Formula & Space group & Method & Remark & Elastic stiffness constant C$_{11}$ [GPa] & Elastic stiffness constant C$_{12}$ [GPa] & Elastic stiffness constant C$_{13}$ [GPa] & Elastic stiffness constant C$_{33}$ [GPa] & Elastic stiffness constant C$_{44}$ [GPa] \\
\hline
AlCu$_2$Sr$_2$ & R$\bar{3}$m & PET-OMat-S (machine-learned potential) & doubtful: the cell is unstable against strain in DFT & 86.15 & 30.45 & 2.93 & 41.79 & -5.71 \\